First-principles data

1. YBiOS2 (P4/nmm): r2SCAN+rVV10 me* (∥ ab) 0.13 m0, electron effective mass along [001] 8.2 m0